Computed values

Within r2SCAN, ZnNa2Si2O6 [C2/c, No. 15] is found to have a n(Zn 3d) per atom summed over filled states of 9.9, a DOS-weighted average of E − E_VBM over occupied Zn 3d states of -3.75 eV, a n(Si 3p) per atom summed over filled states of 0.9, a DOS-weighted average of E − E_VBM over occupied Si 3p states of -4.29 eV, a n(O 2p) per atom summed over filled states of 5.2 and a DOS-weighted average of E − E_VBM over occupied O 2p states of -2.52 eV.
WZnN2 [P63mc, No. 186] was studied in r2SCAN, where its rms atomic displacement of zinc per Cartesian direction at 0 K equals 0.042 Å, its rms atomic displacement of tungsten per Cartesian direction at 0 K equals 0.023 Å and its rms atomic displacement of nitrogen per Cartesian direction at 0 K equals 0.047 Å.
Within r2SCAN, In6Ni4Y [I-42m, No. 121] is found to have a Fermi-level DOS projected onto Y 4d orbitals (per eV per Y atom) of 0.33, a Fermi-level DOS projected onto Ni 3d orbitals (per eV per Ni atom) of 0.40, a Fermi-level DOS projected onto In 5s orbitals (per eV per In atom) of 0.018 and a Fermi-level DOS projected onto In 5p orbitals (per eV per In atom) of 0.16.
Within r²SCAN+U, VSe2O6 [P4cc, No. 103] is found to have a heat of formation of -1.4 eV atom⁻¹.
Within r²SCAN+U shifted to the HSE06 gap, Ni2MnTi3P6O24 [R3, No. 146] is found to have a calculated offset of the absorption onset above the band gap of 0.15 eV, an absorption threshold for vertical transitions at α = 10 μm⁻¹ of 2.84 eV, a 589 nm absorption coefficient due to k-conserving transitions of 0.00 per μm and a η_max of an ideal 0.5 μm thick solar cell (direct transitions only) of 10.3 %.
Substitutional Cd on the Ag site (CdAg) in AgSO3F [P21, No. 4] (2a position (0.21, 0.53, 0.22), optimal growth conditions for forming this defect) was studied in r²SCAN with HSE06 band edges, where its ΔEf(q = 0) with the Fermi energy at the VBM equals 2.69 eV and its ΔEf(q = -1) with the Fermi energy at the VBM equals 5.92 eV.
Within LDA, TaAlBa2O6 [Fm-3m, No. 225] (under an applied pressure of 8 GPa) is found to have a lowest optical phonon frequency at Γ (imaginary shown as negative) of 150.1 cm⁻¹, an average electronic part of the relative permittivity of 4.728, a directionally averaged long-wavelength refractive index of 2.174 and a double refraction (ne − no) of 0.000.
AcAlO3 [Pm-3m] was studied in PBEsol, with HSE06's band energies, where its share of electron resistivity from LA and TA phonon scattering (nearest 5%) equals 10 %, its electron transport relaxation time τe equals 23 fs, its electron mobility along the highest-mobility axis (full matrix elements) equals 93 cm2/V·s, its absolute value of the Seebeck coefficient S at n = 10¹⁸ cm⁻³ (n-type, same model) equals 390 μV/K, its m*_DOS (electrons, HSE06 bands) equals 0.68 m0 and its n-type weighted mobility μn(md*/m0)^(3/2) equals 52 cm2/V·s.
Mobile holes (h⁺) in ScAgSeS [R3m, No. 160] was studied in r²SCAN + SOC, where its thermoelectric power (TEP) at 600 K with doping of 1e+18 per cubic centimetre equals 518 μV/K, its thermoelectric power (TEP) at 600 K with doping of 1e+19 per cubic centimetre equals 325 μV/K, its thermoelectric power (TEP) at 600 K with doping of 1e+20 per cubic centimetre equals 166 μV/K and its thermoelectric power (TEP) at 600 K with doping of 1e+21 per cubic centimetre equals 88 μV/K.
Within r2SCAN, Sr2MgPt4In3 [P-4m2] is found to have a magnitude of e²qQ/h at the Mg site of 4.59 MHz and a Mg NQR frequency ν_NQR (highest line) of 1.38 MHz.
CuSrO2I [Cmcm, No. 63] was studied in r2SCAN, where its hole mass along the a-axis equals 0.50 m0 and its effective hole mass along the crystallographic c axis equals 0.59 m0.
InCuBi2O6 [P21/c, No. 14] was studied in r²SCAN+rVV10, where its net spin moment equals 0.0 μB/atom.
Within r2SCAN, Ag2CrSi [P4/nmm] is found to have a calculated Eg of 0.0 eV.
Within r2SCAN, a neutral Co monovacancy (VCo) in Co9YSi4 [I4/mcm, No. 140] (Wyckoff position 4d at (0, 0.5, 0), in the Co-rich limit) is found to have an energy of formation with atoms fixed at their unrelaxed positions of 0.98 eV and a net moment change of 0.1 μB.
NaCl-type CrC ((110) plane strained biaxially by +1.6%, remaining dimensions unchanged) was studied in r²SCAN+SOC, where its density of electronic states g(E) within roughly 0.2 eV on either side of the Fermi level equals 0.410 states/eV per atom, its maximum spin magnetic moment on a single atom equals 2.241 μB and its largest absolute orbital contribution to an atom's magnetic moment equals 0.022 μB.
Within r2SCAN, NbSiSb [P4/nmm, No. 129] is found to have an ε1 at 633 nm of 20 and an absorptive part ε2 of the complex permittivity for 633 nm light of 16.